DFT results

Within DFT-PBEsol, monoclinic Ba$_{2}$MgCdZn$_{2}$Se$_{6}$ (space group C2/m) is found to have a volume of the unit cell of 598.5 Å³, a number of formula units Z of 2 and a volume per atom of 24.94 Å³. rhombohedral Ni$_{4}$As$_{3}$Se$_{5}$ (space group R3) was studied in DFT-r2SCAN, where its volume of the unit cell (hexagonal axes, 36 atoms) equals 611.3 Å³ and its volume per atom equals 16.98 Å³. KOsF6 (space group R-3) was studied in DFT-r2SCAN, where its volume of the unit cell (hexagonal axes) equals 351.1 Å³ and its number of formula units Z equals 3. Within DFT-PBEsol, monoclinic Hf$_{4}$V (space group C2/m) is found to have a volume of the unit cell of 199.8 Å³ and a number of atoms in the cell of 10. Within r2SCAN+rVV10, tetragonal CaInN (space group P4/nmm) is found to have a volume of the unit cell (Z = 2) of 108.1 Å³. orthorhombic Li$_{2}$Fe$_{3}$O$_{4}$(AsO$_{4}$) (space group Imm2) was studied in r2SCAN+U, where its volume of the unit cell (Z = 2) equals 282.5 Å³. Within DFT-r2SCAN, tetragonal SiSe$_{2}$ (space group I$\bar{4}$2d) is found to have a volume of the unit cell of 317.3 Å³ and a number of atoms in the cell of 12. Within r2SCAN+rVV10, IrSbSe (space group Pca21) is found to have a volume of the unit cell (12 atoms) of 239.2 Å³. trigonal B$_{6}$P$_{3}$AsSb$_{2}$ (space group P3m1) was studied in DFT-r2SCAN, where its volume of the unit cell equals 169.4 Å³ and its number of formula units Z equals 1. monoclinic CdNi$_{3}$Mn$_{6}$F$_{20}$ (space group P2) was studied in r2SCAN+U, where its volume of the unit cell (Z = 1) equals 374.4 Å³ and its volume per atom equals 12.48 Å³. Within DFT-r2SCAN, cubic YMgCo$_{4}$ (space group F$\bar{4}$3m) is found to have a volume of the unit cell (Z = 4) of 345.8 Å³. Within r2SCAN+U+rVV10, K2Mo2O5(C2O4)2·2H2O (space group P21/c) is found to have a volume of the unit cell of 674.5 Å³ and a number of atoms in the cell of 54. Within PET-OMat-S (machine-learned potential), tetragonal Au$_{3}$GaSb$_{2}$ (space group I4/mmm) is found to have a volume of the unit cell (12 atoms) of 276.7 Å³ and a volume per atom of 23.06 Å³. Mg3MnAl9Si5 (space group P-62m) was studied in DFT-PBE, where its volume of the unit cell (Z = 1) equals 303.1 Å³ and its volume per atom equals 16.84 Å³. Within MACE-MPA-0 (machine-learned potential), orthorhombic GaAlNSb (space group Pmn2$_{1}$) (remark: doubtful: it relaxed to a cell whose proportions differ from the given one's by over 8%) is found to have a volume of the unit cell (Z = 2) of 159.4 Å³. Within DFT-r2SCAN, monoclinic NaTlCl$_{4}$ (space group P2$_{1}$/c) is found to have a volume of the unit cell of 324.4 Å³, a number of formula units Z of 2 and a volume per atom of 27.03 Å³.